Computed values

## BeCdSn$_2$Sb$_2$As$_2$ (space group Fmm2, #42)
MACE-MPA-0 (machine-learned potential) results
unit cell volume: 915.2 Å³
number of atoms in the cell: 32
volume per atom: 28.60 Å³

## In4NP3 (space group Amm2)
PBEsol results
unit cell volume (16 atoms): 362.5 Å³
volume per atom: 22.66 Å³

## Sc$_5$Al$_3$ (space group P4/mmm, #123)
PET-OMAD-S (machine-learned potential) results
volume of the conventional unit cell (Z = 1): 161.8 Å³

## KBiSn$_2$O$_6$ (space group R3, #146)
BEEF-vdW results
unit cell volume (hexagonal axes, 30 atoms): 428.1 Å³

## Ti$_3$NiSi$_4$ (space group Pm, #6)
MACE-MPA-0 (machine-learned potential) results
volume of the unit cell (Z = 1): 112.0 Å³

## Ba$_2$SrCdS$_4$ (space group P2/m, #10)
PBEsol results
unit-cell volume (Z = 1): 217.2 Å³

## CsMgH$_3$ (space group R-3m, #166)
r2SCAN results
unit-cell volume (hexagonal axes, Z = 9): 746.5 Å³

## ordered SrMn$_2$Si$_{0.5}$Ge$_{1.5}$ (space group Amm2, #38)
SevenNet-l3i5 (machine-learned potential) results
remark: doubtful: it relaxed to a cell whose proportions differ from the given one's by over 8%
unit cell volume: 379.0 Å³
number of atoms in the cell: 20

## CuAgCdSiS$_2$Te$_2$ (space group C2, #5)
LDA results
conventional cell volume: 379.5 Å³
number of atoms in the cell: 16
volume per atom: 23.72 Å³

## CoZrBr6 (space group P21)
r2SCAN+U results
unit cell volume: 570.1 Å³
number of atoms in the cell: 16

## LaRh$_2$B$_2$P (space group I4/mmm, #139)
r2SCAN+D3(BJ)-ATM results
unit cell volume (12 atoms): 179.5 Å³

## MgAg$_2$GeSSe$_3$ (space group Cm, #8)
BLYP results
unit cell volume (Z = 2): 437.0 Å³
volume per atom: 27.31 Å³

## ordered Si$_{0.125}$Ge$_{0.875}$ (space group Amm2, #38)
PET-MAD-S 1.6 (machine-learned potential) results
volume of the conventional unit cell (16 atoms): 360.7 Å³

## WTe$_3$Se$_8$ (space group R-3m, #166)
rVV10 results
conventional cell volume (hexagonal axes, 36 atoms): 1016 Å³

## NaThFeH$_5$ (space group Imm2, #44)
r2SCAN results
volume of the conventional unit cell (Z = 2): 165.4 Å³

## HfNbS$_2$Te$_2$ (space group P3m1, #156)
LDA results
volume of the unit cell: 138.6 Å³
number of atoms in the cell: 6
volume per atom: 23.10 Å³

## ZrTi$_2$CdIn$_2$ (space group I4/mmm, #139)
LDA results
volume of the unit cell (24 atoms): 447.7 Å³

## CaNi$_4$S$_8$ (space group R-3m, #166)
PET-OMat-S (machine-learned potential) results
remark: not the ground state
unit cell volume (hexagonal axes): 779.6 Å³
number of formula units Z: 3
volume per atom: 19.99 Å³

## ordered Al$_{0.5}$In$_{0.5}$N (space group P-4m2, #115)
optB88-vdW results
volume of the unit cell (4 atoms): 53.05 Å³

## CaMg$_2$MoO$_6$ (space group R3, #146)
r2SCAN results
conventional cell volume (hexagonal axes): 333.6 Å³
number of atoms in the cell: 30

## Si$_4$B$_2$As$_4$O$_{17}$ (space group Cm, #8)
r2SCAN+rVV10 results
conventional cell volume: 681.5 Å³
number of atoms in the cell: 54

## Ga$_6$AlP$_2$As$_5$ (space group Cm, #8)
PBE results
cell volume V: 640.3 Å³
number of formula units Z: 2

## SmAu2In (space group Fm-3m)
r2SCAN results
volume of the conventional unit cell (16 atoms): 347.0 Å³
volume per atom: 21.69 Å³

## Zr$_2$W$_2$C$_3$ (space group R-3m, #166)
r2SCAN results
cell volume (hexagonal axes): 266.0 Å³
number of formula units Z: 3

## MgF2 (space group Pbcn)
PBEsol results
volume of the unit cell: 130.0 Å³
number of atoms in the cell: 12
volume per atom: 10.83 Å³

## Ti8Fe6CoIr (space group I4/mmm)
r2SCAN+rVV10 results
remark: doubtful
unit cell volume: 422.1 Å³
number of formula units Z: 2

## InTaTe$_4$ (space group P2/c, #13)
MS-B86bl results
unit-cell volume (Z = 2): 374.1 Å³
volume per atom: 31.17 Å³

## In$_4$Sb$_3$P (space group P-43m, #215)
PBE+D3 results
unit cell volume: 267.3 Å³
number of formula units Z: 1
volume per atom: 33.41 Å³

## ordered Ba$_{0.25}$Ca$_{0.75}$Se (space group I4/mmm, #139)
HSE06 results
cell volume V (32 atoms): 932.3 Å³

## HgF2 (space group Fm-3m)
PET-OMAD-S (machine-learned potential) results
unit cell volume (12 atoms): 169.5 Å³

## ordered In$_{0.5}$Ga$_{0.5}$As$_{0.25}$Sb$_{0.75}$ (space group R-3m, #166)
r2SCAN+D3(BJ)-ATM results
volume of the unit cell (hexagonal axes): 582.0 Å³
number of atoms in the cell: 24
volume per atom: 24.25 Å³

## Sc3Pd2GaSn3 (space group P-6)
r2SCAN+SOC results
unit cell volume: 180.5 Å³
number of formula units Z: 1